Computed values

La2YCuTe5 in Cmc21, #36; r²SCAN+rVV10 shifted to the HSE06 gap; refractive index extrapolated to infinite wavelength: 3.36; high-frequency dielectric constant ε∞: 11.3; refractive index n (λ = 589 nm): 3.73; birefringence in the long-wavelength limit: 0.031; optical birefringence at 589 nm: 0.344; photon energy at which the direct absorption coefficient reaches 1 μm⁻¹: 1.01 eV
Sc5ZrZn4 in P4/mmm, #123; DFT (r2SCAN); temperature coefficient of resistivity at room temperature: 0.36 % per K; volume resistivity at 77 K: 10 micro-ohm cm; electrical resistivity ρ at room temperature of a 8 nm wire oriented along the most favourable of the three axes: 52 micro-ohm cm; current-weighted carrier mean free path ℓ (300 K): 2.7 nm; Drude lifetime τD at room temperature: 7.3 fs; electronic heat conductivity λe at room temperature by the Wiedemann–Franz–Lorenz law: 13 W/(m K)
CuH2P2O7 in C2/c, #15; r²SCAN+rVV10; DOS effective mass md* of the conduction band: 22 mₑ; effective conduction band density of states (300 K): 2.6e+21 cm⁻³; splitting between the lowest CB and the next like-spin CB: 3.06 eV; effective mass of a hole (m*h): 11 mₑ; mdh*: 10 mₑ; effective valence band density of states (300 K): 8.1e+20 cm⁻³
RbInTe2 in I4/mcm, #140; r²SCAN+rVV10; formation energy per atom: -0.89 eV atom⁻¹
CuMoTe2S6 in P21/m, #11; r²SCAN+rVV10; computed band gap Eg: 0.00 eV
Na2AuO2 in I4/mmm, #139; DFT (r2SCAN); average volume per atom: 14.6 Å3/atom
Ba6ThO8 in Fm-3m, #225, temperature: 300, mass of: Th, mass: 91.2; Boltzmann equation in r²SCAN, with Th's mass set to 91.2; mean relative phonon linewidth at room temperature (BTE, r2SCAN, one element's mass changed): 8.24 %
double perovskite LiLa2OsO6; DFT (r2SCAN); me* (23° from [101]): 2.0 mₑ; conduction-band effective mass along b: 3.9 mₑ; me* (12° from [10−1]): 4.8 mₑ
BaMgBiH in P4/nmm, #129; DFT (r2SCAN); average volume per atom: 26.7 Å3/atom
PdNiGe in P4/nmm, #129, Mo incorporated on the Ni sublattice (Mo_Ni), 1 in 8; hybrid DFT (HSE06); average DOS within approximately ±0.4 eV of the Fermi level: 0.325 states/eV per atom
Bi4Al7CrO18 in P2, #3; r²SCAN+U; magnetization M: 0.10 μ_B/atom
LaCo2SiAs in I4mm, #107; DFT (r2SCAN); lowest ω_opt(Γ) (< 0 if imaginary): 135.9 cm⁻¹
La3Rh4Ge4 in Immm, #71; DFT (r2SCAN) (remark: has imaginary modes; without LO-TO splitting); highest phonon wavenumber at q = 0 (without LO–TO splitting): 248 cm⁻¹
PbGaF5 in I4/m, #87; DFT (r2SCAN); Bader volume averaged over Pb sites: 21.2 Å³; Bader volume averaged over Ga sites: 6.4 Å³; Bader volume averaged over F sites: 13.9 Å³
Mg2Pd3Si in Cmmm; DFT (r2SCAN); lightness (L*): 79; CIELAB a* (+ red, − green): 7; b* coordinate in CIELAB colour space: 22; chroma C*: 23
Lu3Ni8Al in P63/mmc, #194; DFT (r2SCAN); reflectance at 450 nm: 54 %; reflectance at 550 nm: 60 %; reflectance at 633 nm: 61 %; reflectance at 650 nm: 61 %
CuPt-ordered GaAlAs2; r²SCAN shifted to the HSE06 gap; computed optical absorption onset relative to Eg: 0.06 eV; photon energy at which the direct absorption coefficient reaches 10 μm⁻¹: 3.02 eV; 589 nm absorption coefficient due to k-conserving transitions: 2.7 per μm; ideal solar cell efficiency η (thickness L = 0.5 μm, direct absorption): 25.4 %
InAl4N3As2 in R3m, #160; vdW-DF2; average DOS within approximately ±0.2 eV of the Fermi level: 0.112 states/eV per atom
LiTiNiAl in F-43m, #216; hybrid DFT (HSE06); computed band gap Eg: 1.10 eV
tetragonal SrSnO3, Sb incorporated on the Sn sublattice (Sb_Sn); DD-RSH-CAM; E(0/+) - E_VBM: 4.80 eV; E_CBM - E(0/+): 0.01 eV
NaLaSe4 in P4/nbm, #125; r²SCAN+rVV10; Na-site Vzz: 0.106 ×10²¹ V/m²; EFG asymmetry parameter η at the Na site: 0.00; Na quadrupolar coupling magnitude: 0.266 MHz; highest Na NQR frequency: 0.133 MHz; La-site Vzz: 0.62 ×10²¹ V/m²; EFG asymmetry parameter η at the La site: 0.00
Cu(001) on top of VC(001) (rock salt structure); r²SCAN+rVV10; interface separation energy: 2.45 J m⁻²; work of adhesion (limited to the metal's work of cohesion): 2.45 J m⁻²; contact angle: 78 °; interlayer distance at the interface: 1.98 Å
film of hexagonal Re(10-11) on cubic LaAlO3(110); r²SCAN+rVV10 (remark: this method failed a lab check: work of separation); work of separation per unit area: 1.87 J m⁻²
Tl2GeS3 in P-1, #2, n-type carriers; r²SCAN + spin-orbit coupling; (S²σ/τ)_max at room temperature subject to abs(S) ≥ 100 μV/K: 16 ×10¹⁰ W/(m K² s)